DFT results

* VCr7Fe in Fmm2: MACE-MPA-0 (machine-learned potential) unit cell volume (36 atoms) 429.0 Å³
* AuInAg2 in P4mm: MACE-MPA-0 (machine-learned potential) unit cell volume 77.54 Å³, number of formula units Z 1
* CuInTiS3 in Cmcm: r²SCAN unit-cell volume (24 atoms) 461.8 Å³
* Cs2CaCl2I2 in I4/mmm: r2SCAN+D4 conventional cell volume (Z = 2) 568.0 Å³
* C19H12N2O2 in C222_1: r2SCAN+rVV10 cell volume V (140 atoms) 1336 Å³
* BIO2F2 in Cc: r2SCAN+D4 unit-cell volume (24 atoms) 334.8 Å³, volume per atom 13.95 Å³
* CaMgTe2 in Pna2_1: PBE cell volume V 583.0 Å³, number of atoms in the cell 16, volume per atom 36.44 Å³
* SrRhNi in Imma: r²SCAN unit cell volume 212.6 Å³, number of formula units Z 4
* SrLiBi in P6_3/mmc: B1WC cell volume (Z = 2) 171.4 Å³
* Rb8As2Te9 in P-1: r2SCAN+rVV10 conventional cell volume (Z = 1) 716.5 Å³
* Y2Co2In2C in C2/m: r²SCAN volume of the conventional unit cell (Z = 2) 265.4 Å³
* RuCoTiSi6 in I4mm: PBEsol unit cell volume 260.0 Å³, number of formula units Z 2